Simulation summary

- C15 NbCo2 [Fd-3m], +3% uniaxial strain along [111], other dimensions held: DFT-HSE06 average DOS within approximately ±0.2 eV of the Fermi level 0.899 states/eV per atom, strain-induced change in total energy 11.92 meV/atom, uniaxial tensile stress (negative in compression) 10.04 GPa
- AlAuTi [I4mm], (110) slab, t_film = 6.2 Å: r²SCAN+rVV10 average DOS within approximately ±0.2 eV of the Fermi level 0.812 states/eV per atom
- cubic perovskite FeBaO3, uniaxially strained by +1.2% along [001]: DFT-HSE06 average DOS within approximately ±0.2 eV of the Fermi level 0.075 states/eV per atom, spin polarisation in the vicinity of the Fermi level 99.98 %, highest spin moment of any atom 3.754 Bohr magnetons
- GeSiC [Imm2], uniaxially strained by +3% along [100]: WC average DOS within approximately ±0.2 eV of the Fermi level 0.062 states/eV per atom